compound, space group, theory, interband contribution to ε2 at 3 eV, interband contribution to ε2 at 5 eV
Zn3Co4Mn2, P-3m1, r2SCAN, 16, 6.3
NiMnSc, Imma, r2SCAN, 14, 6.9